| Crystal | Space group | Method | Remark | Net moment [μB per formula unit] |
|---|---|---|---|---|
| Co₃Te₄ | Fd3̄m | DFT-PBEsol | - | 0.00 |
| ZnV13O18 | P1 | r2SCAN+U | - | 0.00 |
| TlHgMnCl₅ | C2/c | r2SCAN+U+rVV10 | - | 0.00 |
| Pd₂MnNiO₄ | P2/m | optB88-vdW | another spin order may be lower | 4.18 |
| Pb5Bi4Ge2Te13 | P-1 | r2SCAN+rVV10 | - | 0.00 |
| CsCl-type VFe | - | DFT-PBE | - | 0.78 |
| Li₃IrO₄ | Cmmm | DFT-r2SCAN | not the ground state | 2.0 |
| CaLaI₅ | Cmcm | r2SCAN+rVV10 | - | 0.00 |